First-principles data

| compound | symmetry | system | method | result |
|---|---|---|---|---|
| monoclinic Fe7Ni3 | C2/m, #12 | uniaxial [001] strain of +2%, laterally clamped | PBEsol+DMFT | electronic specific heat coefficient 221.6 mJ/(mol K²) |
| tetragonal FeMn3 | P4/mmm, #123 | - | DFT (r2SCAN) | distance to the convex hull 49 meV per atom; cohesive energy 3.54 eV per atom; electronic density of states at the Fermi level N(E_F) 0.44 per eV per atom; Sommerfeld parameter γ from the bare DOS at E_F 4.12 mJ/(mol K²); D_calc 7.00 g/cm^3 |
| tetragonal manganese gallate (MnGa2O4) | I-4, #82 | - | r2SCAN+U | entropy of lattice vibrations at 50 K 11.2 J/(mol K); entropy of lattice vibrations at 100 K 38.5 J/(mol K); entropy of lattice vibrations at 200 K 93.8 J/(mol K); entropy of lattice vibrations at 298 K 141.4 J/(mol K); entropy of lattice vibrations at 600 K 245.0 J/(mol K); entropy of lattice vibrations at 1000 K 329.7 J/(mol K) |
| monoclinic SSc2Se2 | C2/m, #12 | - | DFT (r2SCAN) | constant-volume heat capacity at 50 K 29.0 J/(mol K); constant-volume heat capacity at 100 K 72.5 J/(mol K); constant-volume heat capacity at 200 K 106.5 J/(mol K); constant-volume heat capacity at 298 K 115.5 J/(mol K); constant-volume heat capacity at 600 K 122.5 J/(mol K); constant-volume heat capacity at 1000 K 124.0 J/(mol K) |
| tetragonal Ba2CoCuN | P4/mmm, #123 | - | PBEsol+DMFT | electronic specific heat coefficient 19.605 mJ/(mol K²) |
| Y2CTe | R3m | - | DFT (r2SCAN) | distance to the convex hull 53 meV per atom; cohesive energy 5.57 eV per atom; electronic density of states at the Fermi level N(E_F) 0.04 per eV per atom; Sommerfeld parameter γ from the bare DOS at E_F 0.36 mJ/(mol K²); D_calc 5.87 g/cm^3; formation energy per atom including spin-orbit coupling -1.035 eV per atom |
| trigonal Ca2O3V | P-3m1, #164 | - | harmonic phonons (r2SCAN, with PBEsol+U's Born charges) | largest imaginary phonon frequency (r2SCAN, given as negative, 0 if none) 0 cm⁻¹; highest frequency in the r²SCAN phonon dispersion 577 cm⁻¹; average phonon frequency (r2SCAN) 318 cm⁻¹; high-to-low edge ratio of the lowest-lying vibrational band gap at the r2SCAN level (1 if no gap opens) 1; zero-point energy (ZPE) calculated with r2SCAN 59.2 meV per atom; vibrational contribution to the entropy at 298 K using the r²SCAN functional 110.4 J/(mol K) |
| hexagonal AlNiS7Sm3 | P63, #173 | - | DFT (r2SCAN) | constant-volume heat capacity at 50 K 70 J/(mol K); constant-volume heat capacity at 100 K 161 J/(mol K); constant-volume heat capacity at 200 K 244 J/(mol K); constant-volume heat capacity at 298 K 271 J/(mol K); constant-volume heat capacity at 600 K 292 J/(mol K); constant-volume heat capacity at 1000 K 296 J/(mol K) |
| rhombohedral BRh2Zn | R3m, #160 | - | DFT (r2SCAN) | distance to the convex hull 109 meV per atom; cohesive energy 5.01 eV per atom; electronic density of states at the Fermi level N(E_F) 0.46 per eV per atom; Sommerfeld parameter γ from the bare DOS at E_F 4.36 mJ/(mol K²); D_calc 9.50 g/cm^3 |
| cubic AlFe4Zr | F-43m, #216 | - | DFT (r2SCAN) | distance to the convex hull 38 meV per atom; cohesive energy 4.84 eV per atom; electronic density of states at the Fermi level N(E_F) 0.72 per eV per atom; Sommerfeld parameter γ from the bare DOS at E_F 10.20 mJ/(mol K²); D_calc 6.96 g/cm^3 |
| La2Ni8P | Amm2 | - | DFT (r2SCAN) | distance to the convex hull 29 meV per atom; cohesive energy 4.85 eV per atom; electronic density of states at the Fermi level N(E_F) 0.64 per eV per atom; Sommerfeld parameter γ from the bare DOS at E_F 16.6 mJ/(mol K²); D_calc 8.13 g/cm^3 |
| monoclinic Cr2In2MnS6 | C2/m, #12 | - | DFT (r2SCAN) | constant-volume heat capacity at 50 K 64 J/(mol K); constant-volume heat capacity at 100 K 157 J/(mol K); constant-volume heat capacity at 200 K 233 J/(mol K); constant-volume heat capacity at 298 K 254 J/(mol K); constant-volume heat capacity at 600 K 270 J/(mol K); constant-volume heat capacity at 1000 K 273 J/(mol K) |